Nb7Ti (space group P4/mmm)
functional: PBEsol
volume per atom: 17.4 Å³ per atom

AuAgCuMg (space group F-43m)
functional: r2SCAN
volume per atom: 15.8 Å³ per atom

Ta5RhPt4 (space group P4/mmm)
functional: r2SCAN
volume per atom: 16.0 Å³ per atom

In5P3Te3 (space group Pmm2)
functional: r²SCAN+rVV10
volume per atom: 29.9 Å³ per atom